DFT results

crystal	space group	method	plasma frequency [eV]	Fermi-surface rms average of vF [×10⁵ m/s]	ρλ [×10⁻¹⁶ Ω m²]	smallest intraband plasma frequency [eV]	largest principal plasma frequency [eV]	ρ × λ (best axis) [×10⁻¹⁶ Ω m²]
VCu2Rb3Cl9	P-3m1, trigonal	r2SCAN+U+rVV10	0.62	1.42	211	0.37	0.72	173